Simulation summary

At the DFT (r2SCAN) level, Ca₂AuZn₅ (space group Cmcm) shows an ε_1 at 633 nm of -16 and an imaginary part of the dielectric function at 633 nm of 15.
At the DFT (r2SCAN) level, HfZrC (space group C2/m) shows an ε_1 at 633 nm of -2.1 and an imaginary part of the dielectric function at 633 nm of 13.
According to DFT (r2SCAN), Au₂GaSb (space group R3m) has an ε_1 at 633 nm of -22 and an imaginary part of the dielectric function at 633 nm of 24.
According to DFT (r2SCAN), CaBe2Ge2-type HoIr₂Si₂ has an ε_1 at 633 nm of -0.94 and an imaginary part of the dielectric function at 633 nm of 17.
At the DFT (r2SCAN) level, CaYMg₂Au₄ (space group R-3m) shows an ε_1 at 633 nm of -13 and an imaginary part of the dielectric function at 633 nm of 6.0.
According to r2SCAN+rVV10, PdInBi3 (space group C2/m) has an ε_1 at 633 nm of -13 and an imaginary part of the dielectric function at 633 nm of 33.
According to DFT (r2SCAN), Ca₃Al₂Sn₂ (space group Immm) has an ε_1 at 633 nm of 13 and an imaginary part of the dielectric function at 633 nm of 18.
At the DFT (r2SCAN) level, Ca₃Ni₄Ge₄ (space group I-43m) shows an ε_1 at 633 nm of -2.0 and an imaginary part of the dielectric function at 633 nm of 18.